DFT results

Q: What does PET-OMAD-S (machine-learned potential) give for orthorhombic Au2Se4SiSr in I222 (remark: doubtful: it relaxed to a cell whose proportions differ from the given one's by over 8%)?
A: The cell volume (16 atoms) is 402.7 Å³.

Q: What does r2SCAN+rVV10 give for monoclinic InTe4Zr2 in P2/m?
A: The cell volume (Z = 1) is 231.3 Å³ and the volume per atom is 33.04 Å³.

Task: estimate the vdW-DF-cx result for Ni3PtSi8 in Pm-3m.
Answer: cell volume (Z = 1) 170.3 Å³

Task: estimate the r²SCAN result for orthorhombic Ce2Ni2Sn in Immm.
Answer: cell volume 211.2 Å³, number of atoms in the cell 10 and volume per atom 21.12 Å³

Q: What does r²SCAN give for monoclinic AgAlCdTe3 in Cm?
A: The cell volume (Z = 2) is 387.1 Å³.

Q: What does r2SCAN+rVV10 give for HfZr3OCl4 in R3m?
A: The cell volume (hexagonal axes, 27 atoms) is 566.2 Å³ and the volume per atom is 20.97 Å³.

Task: estimate the r2SCAN+rVV10 result for trigonal BiMgNi2 in P3.
Answer: cell volume (Z = 9) 619.9 Å³ and volume per atom 17.22 Å³

Q: What does HISS+SOC give for monoclinic GeSe4Sn2 in C2/m?
A: The cell volume is 358.4 Å³, the number of atoms in the cell is 14 and the volume per atom is 25.60 Å³.

Task: estimate the r²SCAN result for Co2TaSi in Fm-3m.
Answer: cell volume (16 atoms) 199.8 Å³ and volume per atom 12.49 Å³

Task: estimate the vdW-DF3-opt2 result for trigonal Ag2LiRbTe2 in P-3m1.
Answer: cell volume 164.5 Å³ and number of formula units Z 1

Task: estimate the EAM (force field) result for trigonal AgAl5 in P-3m1.
Answer: cell volume 99.75 Å³ and number of atoms in the cell 6

Q: What does r2SCAN+rVV10 give for monoclinic CsInSe2 in C2/c?
A: The cell volume (64 atoms) is 2254 Å³.

Q: What does EAM (force field) give for monoclinic Co4Fe2Ni2Pt in C2/m?
A: The cell volume (18 atoms) is 204.8 Å³.

Task: estimate the HSE06 result for monoclinic Al4Ga3InSb8 in C2.
Answer: cell volume (32 atoms) 955.7 Å³ and volume per atom 29.87 Å³

Task: estimate the rVV10 result for hexagonal CSe2 in P63/mmc.
Answer: cell volume (6 atoms) 103.2 Å³

Task: estimate the r²SCAN result for orthorhombic Ag3NaO2 in Ibam.
Answer: cell volume (Z = 4) 380.4 Å³

Q: What does r²SCAN give for orthorhombic CoGeLu in Pnma?
A: The cell volume (12 atoms) is 199.9 Å³.

Q: What does GFN1-xTB (tight binding) give for tetragonal CoNb6 in I4/mmm?
A: The cell volume (Z = 2) is 240.8 Å³.

Q: What does r²SCAN give for elpasolite Rb2KGaF6 in Fm-3m?
A: The cell volume (Z = 4) is 681.2 Å³.

Q: What does PBEsol+D3 give for tetragonal Ag3I4Li in I-42m?
A: The cell volume (Z = 2) is 522.3 Å³.

Task: estimate the r²SCAN result for hexagonal C2STi3 in P63/mmc.
Answer: cell volume 140.2 Å³ and number of atoms in the cell 12

Task: estimate the HSE06 result for monoclinic BiCd2ClI2Mg in Pm.
Answer: cell volume (Z = 1) 278.5 Å³ and volume per atom 39.78 Å³

Q: What does PBEsol+SOC give for cubic PbTh in Pm-3m?
A: The cell volume is 57.95 Å³ and the number of atoms in the cell is 2.

Task: estimate the r²SCAN result for trigonal Cd5MgS3Te3 in P3m1.
Answer: cell volume (Z = 1) 358.2 Å³

Task: estimate the SevenNet-0 (machine-learned potential) result for monoclinic HfO4W in Pc.
Answer: cell volume 141.3 Å³ and number of atoms in the cell 12

Q: What does PBEsol give for Zr2WCr3 in R-3m?
A: The cell volume (hexagonal axes, 18 atoms) is 279.1 Å³ and the volume per atom is 15.51 Å³.

Task: estimate the r2SCAN, at 300 K with vibrations result for NaSi3BO8 in P-1.
Answer: cell volume (26 atoms) 298.2 Å³ and volume per atom 11.47 Å³

Task: estimate the r2SCAN+rVV10 result for rhombohedral Br2Pb2Se in R-3m.
Answer: cell volume (hexagonal axes) 489.8 Å³ and number of atoms in the cell 15

Task: estimate the PET-MAD-S 1.6 (machine-learned potential) result for tetragonal AuIn2 in I4/mcm.
Answer: cell volume (Z = 4) 269.0 Å³

Task: estimate the r2SCAN+rVV10 result for monoclinic Mo4SbSe23Ta8 in Cm.
Answer: cell volume 1555 Å³ and number of atoms in the cell 72

Q: What does r²SCAN give for orthorhombic CoRuSi in Pnma?
A: The cell volume is 143.5 Å³ and the number of formula units Z is 4.

Task: estimate the r2SCAN+U result for hexagonal Ac2CoMnO6 in P63mc.
Answer: cell volume (Z = 2) 250.6 Å³